Simulation summary

* BaCa2RhO5 (space group Immm): r2SCAN meta-GGA unit-cell volume 247.9 Å³, number of formula units Z 2
* monoclinic LiH3O2 (space group C2/m, #12): r²SCAN+D3(BJ) unit-cell volume (Z = 4) 175.0 Å³
* orthorhombic Ba2Si3 (space group Cmcm, #63): PET-OMat-S (machine-learned potential) unit-cell volume (20 atoms) 555.4 Å³
* InAsO3 (space group R3m): PBE0 unit-cell volume (hexagonal axes, Z = 3) 233.7 Å³
* rhombohedral Mg3ZnO4 (space group R-3m, #166): MACE-MPA-0 (machine-learned potential) unit-cell volume (hexagonal axes) 469.4 Å³, number of formula units Z 6, volume per atom 9.780 Å³
* cinnabar-type HgO (space group P3121): PBE+rVV10L unit-cell volume 102.6 Å³, number of atoms in the cell 6, volume per atom 17.10 Å³
* orthorhombic TiMo3B4 (space group Pmm2, #25): GGA-PBEsol unit-cell volume (Z = 1) 80.99 Å³
* monoclinic RbCoF4 (space group Cm, #8): r²SCAN+U unit-cell volume (36 atoms) 534.2 Å³, volume per atom 14.84 Å³
* rhombohedral Cu5TeCl3 (space group R3m, #160): r²SCAN+rVV10 unit-cell volume (hexagonal axes, 27 atoms) 526.8 Å³, volume per atom 19.51 Å³
* trigonal FeCo2 (space group P-3m1, #164): GGA-PBEsol unit-cell volume 31.97 Å³, number of formula units Z 1
* tetragonal MgAg2Sb (space group I4/mmm, #139): r2SCAN meta-GGA unit-cell volume 160.0 Å³, number of formula units Z 2
* CdInIO6 (space group P321): HSE06+D3 unit-cell volume (27 atoms) 335.3 Å³, volume per atom 12.42 Å³